DFT results

According to r²SCAN+U, Ca$_2$CoVO$_6$ (space group P2$_1$/m) has a mean atoms-in-molecules (AIM) charge on Ca of 1.61 e, a mean atoms-in-molecules (AIM) charge on Co of 1.74 e, a mean atoms-in-molecules (AIM) charge on V of 2.38 e and a mean atoms-in-molecules (AIM) charge on O of -1.22 e. At the r2SCAN meta-GGA level, PdPt$_2$Te$_4$ (space group C2/m) shows a mean atoms-in-molecules (AIM) charge on Pd of -0.08 e, a mean atoms-in-molecules (AIM) charge on Pt of -0.41 e and a mean atoms-in-molecules (AIM) charge on Te of 0.23 e.